DFT results

Q: What does r2SCAN give for Pb3Ir4O14 [R-3m]?
A: The unit-cell volume (hexagonal axes) is 782.5 Å³, the number of formula units Z is 3 and the volume per atom is 12.42 Å³.